Simulation summary

Within r²SCAN, orthorhombic MgAg5Al2 [Immm, No. 71] is found to have a transport spin polarisation P_t (negative for minority spin) of 0.00 %, a lowest plasma frequency ω_p along any direction of 5.90 eV, a maximum directional plasma frequency ω_p,max of 7.19 eV, a ρ_0λ of 11.9 10⁻¹⁶ Ω m², a resistivity times electron mean free path along the axis where the product is smallest of 10.2 10⁻¹⁶ Ω m² and a highest ρλ among the transport axes of 13.1 10⁻¹⁶ Ω m².
Zn3Al [Pm-3m] was studied in r²SCAN, where its transport spin polarisation P_t (negative for minority spin) equals 0.00 %, its lowest plasma frequency ω_p along any direction equals 11.42 eV, its maximum directional plasma frequency ω_p,max equals 11.42 eV, its ρ_0λ equals 6.3 10⁻¹⁶ Ω m², its resistivity times electron mean free path along the axis where the product is smallest equals 6.3 10⁻¹⁶ Ω m² and its highest ρλ among the transport axes equals 6.3 10⁻¹⁶ Ω m².
tetragonal ZrVSi [P4/nmm, No. 129] was studied in r²SCAN, where its transport spin polarisation P_t (negative for minority spin) equals 0.00 %, its lowest plasma frequency ω_p along any direction equals 2.30 eV, its maximum directional plasma frequency ω_p,max equals 3.77 eV, its ρ_0λ equals 18.7 10⁻¹⁶ Ω m², its resistivity times electron mean free path along the axis where the product is smallest equals 15.0 10⁻¹⁶ Ω m² and its highest ρλ among the transport axes equals 37.9 10⁻¹⁶ Ω m².
Within r2SCAN+rVV10, KTa2Se4 [Pm] is found to have a transport spin polarisation P_t (negative for minority spin) of 0.00 %, an rms electron velocity at the Fermi level of 2.23 10⁵ m/s, a lowest plasma frequency ω_p along any direction of 0.71 eV, a ρ_0λ of 84.4 10⁻¹⁶ Ω m², a resistivity times electron mean free path along the axis where the product is smallest of 48.3 10⁻¹⁶ Ω m² and a highest ρλ among the transport axes of 153.8 10⁻¹⁶ Ω m².
tetragonal Sr2ZrNb4O9 [P4/mmm, No. 123] was studied in r²SCAN, where its transport spin polarisation P_t (negative for minority spin) equals 0.00 %, its lowest plasma frequency ω_p along any direction equals 0.83 eV, its maximum directional plasma frequency ω_p,max equals 2.59 eV, its ρ_0λ equals 45.4 10⁻¹⁶ Ω m², its resistivity times electron mean free path along the axis where the product is smallest equals 33.6 10⁻¹⁶ Ω m² and its highest ρλ among the transport axes equals 150.8 10⁻¹⁶ Ω m².
trigonal CaAg6Ge2 [P-3m1, No. 164] was studied in r2SCAN+rVV10, where its transport spin polarisation P_t (negative for minority spin) equals 0.00 %, its rms electron velocity at the Fermi level equals 7.81 10⁵ m/s, its lowest plasma frequency ω_p along any direction equals 2.17 eV, its ρ_0λ equals 18.4 10⁻¹⁶ Ω m², its resistivity times electron mean free path along the axis where the product is smallest equals 13.3 10⁻¹⁶ Ω m² and its highest ρλ among the transport axes equals 82.0 10⁻¹⁶ Ω m².